With r²SCAN+rVV10, we obtain for InAsTe3 (P21/m) a shear modulus G of 17.0 GPa, an E of 43.3 GPa, a transverse contraction ratio of 0.27, a theoretical density of 6.32 g/cm^3, a bulk modulus of 29.2 GPa and a universal elastic anisotropy index of 0.65.
Calculations on Ag on an In2AsP(110) substrate with r²SCAN with HSE06 band edges (remark: this method failed a lab check: a barrier's change between two contacts on one III–V crystal; this method failed a lab check: a barrier's change between two nitrides or other such compounds on Si or Ge) yield a barrier height ΦBn of 0.11 eV and a barrier height ΦBp of 0.64 eV.
With r²SCAN+rVV10, we obtain for CsGdS2 (P63/mmc) a max. phonon frequency of 286 cm^-1, a centroid of the phonon DOS of 150 cm^-1, an equivalent Debye temperature for the first phonon frequency moment of 287 K, a largest phonon DOS gap of 30 cm^-1, an E_ZPE of 27.8 meV per atom and a constant-volume specific heat (Cv, 298 K) of 0.267 J g⁻¹ K⁻¹.
Calculations on Cs2MgTiS4 (Fddd) with r²SCAN+rVV10 yield a main component Vzz of the EFG tensor at S of 1.20 ×10²¹ V/m², an EFG asymmetry parameter η at the S site of 0.29, a magnitude of e²qQ/h at the S site of 2.02 MHz and a highest S NQR frequency of 1.02 MHz.
Calculations on electrons in CaLaBiTe (R3m) with r²SCAN with spin–orbit coupling (remark: The undoped crystal's own electrons and holes change the coefficient by 10 μV/K or more up to 10¹⁸ per cm³ at 300 K, up to 10¹⁹ at 600 K and up to 10²⁰ at 900 K, and the second set's often at heavier doping and lower temperature too. Those values hang on the gap, and on giving electrons and holes the same relaxation time. r2SCAN usually makes a gap too narrow. HSE06 gives these bands a gap of 0.14 eV) yield a 900 K Seebeck coefficient when doped to 1e+18 carriers per cubic centimeter of -102 uV/K, a 900 K Seebeck coefficient when doped to 1e+19 carriers per cubic centimeter of -127 uV/K, a 900 K Seebeck coefficient when doped to 1e+20 carriers per cubic centimeter of -196 uV/K and a 900 K Seebeck coefficient when doped to 1e+21 carriers per cubic centimeter of -82 uV/K.
With r²SCAN shifted to the HSE06 gap with spin–orbit coupling, we obtain for Tl4PbI6 (Pbam) a calculated absorption onset relative to the band gap of 0.21 eV, a direct-transition absorption onset at α = 10 × 10⁴ cm⁻¹ of 2.74 eV, a coefficient of direct absorption for 589 nm light of 0.00 per μm and a maximum theoretical PV efficiency for a 0.5-micrometer-thick absorber (direct absorption only) of 13.4 %.
With r²SCAN+rVV10, we obtain for C11H11N3O2 (Cc, No. 9) a 2p orbital population per C atom (occupied states) of 2.7, a C 2p-band center vs. VBM (occupied states) of -4.94 eV, a 1s orbital population per H atom (occupied states) of 0.7, a H 1s-band center vs. VBM (occupied states) of -5.85 eV, a 2p orbital population per O atom (occupied states) of 4.6 and an O 2p-band center vs. VBM (occupied states) of -3.74 eV.
Calculations on Co3Al2Si3O12 (Ia-3d, No. 230) with r²SCAN0 yield an elastic tensor component C33 of 338 GPa, an elastic tensor component C44 of 99.2 GPa and an elastic tensor component C66 of 99.2 GPa.